Computed values

Mn5NiS8 (space group F-43m) by r²SCAN => calculated band gap Eg 0.00 eV
Pm-3m Pd3Sn(100) on I4/mmm SnF4(001) by r2SCAN+rVV10 => shortest film–substrate distance 2.36 Å, interfacial dipole shift -2.80 eV